r2SCAN+D3(BJ) run on SnHfS4 in P-3m1, trigonal finished: softest optical mode frequency at q = 0 (negative if unstable) = 24.25 cm^-1, lattice thermal conductivity (κxx + κyy + κzz)/3 at 300 K = 11.29 W/m-K, lattice contribution to the thermal conductivity normal to the c axis at 300 K = 16.18 W/m-K, average lattice thermal conductivity of the isotopically pure crystal at 300 K = 11.47 W/m-K
r²SCAN run on ScCu2GaO4 in P-3m1, +0.75% biaxial strain in the (0001) plane finished: softest optical mode frequency at q = 0 (negative if unstable) = 58.38 cm^-1, lattice thermal conductivity (κxx + κyy + κzz)/3 at 300 K = 16.01 W/m-K, lattice contribution to the thermal conductivity normal to the c axis at 300 K = 12.61 W/m-K, lattice thermal conductivity in the c direction at 300 K = 22.80 W/m-K, average lattice thermal conductivity of the isotopically pure crystal at 300 K = 16.27 W/m-K
LDA run on SnSi4C in Imm2, at 4 GPa finished: softest optical mode frequency at q = 0 (negative if unstable) = 87.78 cm^-1
HSEsol run on CrB-type YGe in Cmcm, orthorhombic, -0.8% (001) biaxial strain finished: softest optical mode frequency at q = 0 (negative if unstable) = 117.7 cm^-1
rVV10 run on YK2O6I in Fm-3m, cubic, +1% (001) biaxial strain finished: softest optical mode frequency at q = 0 (negative if unstable) = 77.34 cm^-1
PET-OMat-S (machine-learned potential) run on ZnTiZr4 in P4/mmm, tetragonal finished: softest optical mode frequency at q = 0 (negative if unstable) = 72.35 cm^-1
HSE run on AlZn2MgCa in I-4m2, tetragonal finished: softest optical mode frequency at q = 0 (negative if unstable) = 103.4 cm^-1
SevenNet-l3i5 (machine-learned potential) run on Nb2MoCo in P4/mmm, +2.4% uniaxial strain along [001] finished: softest optical mode frequency at q = 0 (negative if unstable) = -35.31 cm^-1
SevenNet-0 (machine-learned potential) run on CdMgH2O2F2 in Pm, monoclinic finished: softest optical mode frequency at q = 0 (negative if unstable) = 101.0 cm^-1
r²SCAN run on BeHgCdTe3 in Imm2 finished: softest optical mode frequency at q = 0 (negative if unstable) = 23.20 cm^-1
r2SCAN+D3(BJ) run on CdCaAsH in P6_3mc, hexagonal, +1.5% strain along [11-20], no Poisson relaxation finished: softest optical mode frequency at q = 0 (negative if unstable) = 60.66 cm^-1, orientationally averaged electronic relative permittivity εr,∞ = 8.200, directionally averaged long-wavelength refractive index = 2.864
r²SCAN run on LiSeSbS in Pm, monoclinic, in the unit cell of LiSeAsS finished: softest optical mode frequency at q = 0 (negative if unstable) = 97.80 cm^-1
r²SCAN run on Au2LaB2C in I4/mmm, tetragonal finished: softest optical mode frequency at q = 0 (negative if unstable) = 44.67 cm^-1
PET-OMAD-S+D3(BJ) (machine-learned potential) run on CNH6F in R3m, rhombohedral, +1.5% (0001) biaxial strain finished: softest optical mode frequency at q = 0 (negative if unstable) = 131.3 cm^-1
r2SCAN+D3(BJ)-ATM run on CsLiGeF6 in P312 finished: softest optical mode frequency at q = 0 (negative if unstable) = 51.36 cm^-1, orientationally averaged electronic relative permittivity εr,∞ = 1.943, directionally averaged long-wavelength refractive index = 1.394, optical anisotropy Δn (ne − no) = 0.012
AM05 run on InCdSc2 in Fm-3m, cubic finished: softest optical mode frequency at q = 0 (negative if unstable) = 114.6 cm^-1
GGA-PBEsol run on Pd3NaAg2O6 in P2/m finished: softest optical mode frequency at q = 0 (negative if unstable) = 90.39 cm^-1
rev-vdW-DF2 run on HgF in I4/mmm, tetragonal, at p = 1.5 GPa finished: softest optical mode frequency at q = 0 (negative if unstable) = 44.32 cm^-1
PET-OMat-S (machine-learned potential) run on Zn2Fe2LaC in P4/mmm, tetragonal finished: softest optical mode frequency at q = 0 (negative if unstable) = 136.7 cm^-1
r²SCAN run on FrAu2CuSe2 in C2/m, -2% uniaxial strain along [010] finished: softest optical mode frequency at q = 0 (negative if unstable) = 35.22 cm^-1, orientationally averaged electronic relative permittivity εr,∞ = 5.341, directionally averaged long-wavelength refractive index = 2.311
SevenNet-0+D3(BJ) (machine-learned potential) run on Zr2N2O in I4/mmm, tetragonal finished: softest optical mode frequency at q = 0 (negative if unstable) = 126.1 cm^-1
MACE-MPA-0 (machine-learned potential) run on Sr2In2O5 in P4/mmm finished: softest optical mode frequency at q = 0 (negative if unstable) = -105.6 cm^-1
BEEF-vdW run on As3Se2 in R-3m finished: softest optical mode frequency at q = 0 (negative if unstable) = 29.00 cm^-1
PET-OMAD-S+D3(BJ) (machine-learned potential) run on AlGaAg2Se4 in I-42m, tetragonal finished: softest optical mode frequency at q = 0 (negative if unstable) = 40.75 cm^-1